Computed values

SnF2 [Fm-3m] by MS2 → cell volume (Z = 4) 193.1 Å³
Fr2Li3Cl5 [No. 12] by GGA-PBEsol → conventional cell volume (Z = 2) 534.7 Å³, volume per atom 26.73 Å³